DFT results

At the r2SCAN meta-GGA level, triclinic Er$_{4}$Pt$_{9}$Al$_{24}$ in P$\bar{1}$, #2 shows a number of electrons per f.u. not assigned to any atom of 0.52. At the r2SCAN meta-GGA level, orthorhombic LaCu$_{5}$Ga$_{7}$ in Imm2, #44 shows a rigidity modulus of 55.6 GPa, a modulus of elasticity in tension of 141 GPa, a Poisson's ratio σ of 0.27, a ρ$_{calc}$ of 7.90 g/cm³, a bulk modulus (K) of 103 GPa and a universal anisotropy factor A$_{U}$ of 0.07. At the PET-OMat-S (machine-learned potential) level, In4N3Sb in R3m (remark: without LO-TO splitting) shows a highest phonon wavenumber at q = 0 (without LO–TO splitting) of 557 cm-1. According to HSE06 hybrid DFT, rhombohedral BaHfSb$_{2}$ in R$\bar{3}$m, #166 has a theoretical band gap E$_{g}$ of 0.0 eV.